DFT results

1. kesterite MgCu2SnSe4: r2SCAN meta-GGA unit-cell volume (16 atoms) 383.7 Å³
2. Y2ZnAl3 in P6_3/mmc: vdW-DF3-opt2 volume of the unit cell (12 atoms) 235.4 Å³
3. BaB2S4 in Cc: MACE-MPA-0 (machine-learned potential) cell volume V (28 atoms) 628.4 Å³
4. LaMg7Zn5 in Imm2: r2SCAN meta-GGA cell volume (Z = 2) 508.0 Å³
5. LaB3N in I4/mmm: r2SCAN meta-GGA volume of the unit cell (20 atoms) 238.6 Å³, volume per atom 11.93 Å³
6. ZrNbSb in Pnma: DFT (PBEsol) unit cell volume 244.5 Å³, number of atoms in the cell 12
7. Ti3Pb in P63/mmc: EAM (force field) volume of the unit cell 177.1 Å³, number of formula units Z 2
8. Ag2ZnGeSe2Te2 in C2: DFT-LDA unit cell volume (16 atoms) 418.0 Å³, volume per atom 26.12 Å³
9. Sc2ZrZn in P4/mmm: mBEEF unit cell volume 85.57 Å³, number of formula units Z 1
10. BaSbAs in Amm2: vdW-DF unit-cell volume (Z = 4) 424.9 Å³, volume per atom 35.41 Å³
11. TlMnInF6 in P-31c: r2SCAN+U unit cell volume 326.2 Å³, number of formula units Z 2, volume per atom 18.12 Å³
12. InAlP2 in I-42d: BLYP unit cell volume 390.4 Å³, number of formula units Z 4
13. AgCd2InS4 in Cm: r2SCAN meta-GGA cell volume 401.3 Å³, number of atoms in the cell 16
14. cubic SrZrO3 in Pm-3m: TPSS unit cell volume (Z = 1) 72.21 Å³
15. Pt5Ni in Amm2: r2SCAN meta-GGA (remark: doubtful) volume of the conventional unit cell (12 atoms) 178.0 Å³
16. NaNbSe2 in P63/mmc: r2SCAN meta-GGA cell volume (8 atoms) 163.4 Å³